Calculated properties

Compound	Symmetry	Theory	Result
Ga₃AgPd	C2/m, No. 12	r2SCAN meta-GGA	unit cell volume (20 atoms) 341.6 Å³; volume per atom 17.08 Å³
AlGaNP	P222₁, No. 17	DFT (PBEsol)	unit cell volume (Z = 2) 120.6 Å³
MgNd10FeSb4	I422	DFT (PBE)	unit cell volume (Z = 2) 956.5 Å³; volume per atom 29.89 Å³
NiTa₂	I4/mmm, No. 139	HSE12s	unit cell volume 92.46 Å³; number of formula units Z 2
Ga₆PtCa	P4/mmm, No. 123	PET-OMAD-S (machine-learned potential)	unit cell volume (8 atoms) 149.0 Å³
ordered Ge₀.₂₅Si₀.₇₅	P3m1, No. 156	GFN1-xTB (tight binding)	unit cell volume 90.24 Å³; number of atoms in the cell 4; volume per atom 22.56 Å³
ordered TiSSe₀.₇₅Te₀.₂₅	P3m1, No. 156	rev-vdW-DF2	unit cell volume 250.8 Å³; number of atoms in the cell 12
Ca₂C	P4₂/mnm, No. 136	r2SCAN+rVV10	unit cell volume (Z = 2) 142.3 Å³
Al₉Ni₂Ca	P6/mmm, No. 191	r2SCAN meta-GGA	unit cell volume (12 atoms) 205.9 Å³
Zn₃S₂Se	P4̄m2, No. 115	MACE-MPA-0 (machine-learned potential)	unit cell volume 256.0 Å³; number of atoms in the cell 12; volume per atom 21.34 Å³
Mn₇Cu₄O₁₆	C2/m, No. 12	r2SCAN meta-GGA	unit cell volume (54 atoms) 551.9 Å³; volume per atom 10.22 Å³
GaAlAg₄Y₆	I4/mmm, No. 139	r2SCAN+rVV10	unit cell volume 559.3 Å³; number of formula units Z 2
NdThP3Se	P21/m	r2SCAN meta-GGA	unit cell volume 559.2 Å³; number of formula units Z 4
Rh₂LaB₂P	I4/mmm, No. 139	r2SCAN+D3(BJ)-ATM	unit cell volume 179.5 Å³; number of atoms in the cell 12; volume per atom 14.96 Å³
ordered Mg₀.₅Cd₀.₅O	P4̄m2, No. 115	DFT (PBEsol)	unit cell volume 55.73 Å³; number of atoms in the cell 4
VHfCSi	R3m, No. 160	DFT (PBEsol)	unit cell volume (hexagonal axes, 12 atoms) 159.3 Å³